First-principles data

tetragonal TiCdGa<sub>2</sub> in P4/mmm by HSE06 → theoretical band gap 0.00 eV
monoclinic Mg<sub>3</sub>CdHf<sub>4</sub>Ni<sub>6</sub> in Pm by PBEsol → theoretical band gap 0.00 eV
Ba8AuIn2 in C2/m, (001) surface, 22.7 Å film by r2SCAN+D4+SOC → theoretical band gap 0.00 eV
tetragonal BiGaO<sub>2</sub>S in P4mm by PBEsol → theoretical band gap 1.29 eV
cubic NbCo<sub>2</sub>Sb in Fm-3m by LDA → theoretical band gap 0.00 eV
triclinic C<sub>10</sub>H<sub>7</sub>N<sub>3</sub> in P-1 by HSE06 → theoretical band gap 3.47 eV
monoclinic K<sub>3</sub>PaBr<sub>6</sub> in P2<sub>1</sub>/c by HSE06 → theoretical band gap 1.72 eV
triclinic FeB<sub>12</sub>H<sub>12</sub> in P-1 by HSE06 → theoretical band gap 3.40 eV